{"compound": "Ba₂LaNbO₆", "space_group": "C2/m, no. 12", "system": "(111) slab", "method": "HSE06, as a correction to r²SCAN+rVV10", "surface ionisation energy by HSE06 [eV]": 6.24, "surface electron affinity by HSE06 [eV]": 1.64}